compound  space group  functional  result
triclinic C₁₃H₁₇ClN₄O  P-1  r²SCAN+rVV10  volume of the conventional unit cell 690.5 Å³; number of formula units Z 2
trigonal TiW₃NbC₅  P3m1  r2SCAN  volume of the conventional unit cell 106.8 Å³; number of formula units Z 1; volume per atom 10.68 Å³
triclinic GaBi₂AgO₅  P-1  r²SCAN+rVV10  volume of the conventional unit cell (72 atoms) 1076 Å³
cubic MnSrCs₂I₆  Fm-3m  r2SCAN  volume of the conventional unit cell 1830 Å³; number of atoms in the cell 40; volume per atom 45.74 Å³